Calculated properties

We ran DFT (r2SCAN) on IrAl2Si (P-3m1) and found that its density is 7.73 g/cm³, its cohesive energy is 5.29 eV/atom and its states at Fermi level is 0.079 per eV per atom.